At the DFT-r2SCAN level, Sc₅SiTe₄ (I4/m, no. 87) shows a lattice parameter a of 9.246 Å, a lattice parameter c of 5.774 Å, a mass density of 5.136 g/cc, an average distance from each atom to its closest neighbor of 2.754 Å, a shortest Sc nearest-neighbour distance of 2.604 Å and a longest Sc bond length in the first coordination shell of 3.169 Å.